Computed values

When VHf₂Te₂ in I4/mmm is calculated with r²SCAN+rVV10, the volume of the conventional unit cell is 234.7 Å³ and the number of formula units Z is 2.

When Si2SSe3 in Cm is calculated with PET-MAD-S 1.6+D3(BJ) (machine-learned potential), the unit cell volume is 327.9 Å³ and the number of atoms in the cell is 12.